We ran r²SCAN on rhombohedral perovskite AlLaO3 (-3% (0001) biaxial strain) and found that its εzz (z normal to the (0001) plane) is 1.415 %.
When ordered Ta2V3Ge0.5Si0.5 (#164) (+2% (0001) biaxial strain) is calculated with r²SCAN, the εzz (z normal to the (0001) plane) is -1.802 %.
When InGa6P3As4 (R3m) (+3% biaxial strain in the (0001) plane) is calculated with r²SCAN, the εzz (z normal to the (0001) plane) is -1.247 %.
When CuPtSr2 (#194) (-1.5% (0001) biaxial strain) is calculated with r²SCAN, the εzz (z normal to the (0001) plane) is 0.845 %.